Simulation summary

Task: estimate the r2SCAN meta-GGA result for CaYCuZn (space group F$\bar{4}$3m, no. 216).
Answer: hull distance 73 meV per atom, energy of cohesion 3.08 eV per atom, Fermi-level density of states 0.66 per eV per atom, band value of the electronic specific heat coefficient 6.20 mJ/(mol K²) and ρ$_{calc}$ 4.85 g/cm³

Task: estimate the PBEsol+DMFT result for CoNi3Al3 (space group Imm2).
Answer: Sommerfeld coefficient 27.188 mJ/(mol K²)

Task: estimate the r2SCAN+rVV10 result for amorphous B56Si23Ca21 oxide (remark: a learned potential made the glass; the cells have voids).
Answer: vibrational entropy (300 K) 1.76 k_B per atom and E$_{ZPE}$ 111 meV per atom

Task: estimate the r2SCAN meta-GGA result for Ta3Sn (space group P4/mmm).
Answer: hull distance 59 meV per atom, energy of cohesion 6.81 eV per atom, Fermi-level density of states 0.90 per eV per atom, band value of the electronic specific heat coefficient 8.44 mJ/(mol K²), ρ$_{calc}$ 14.82 g/cm³ and formation energy per atom including spin-orbit coupling -0.040 eV per atom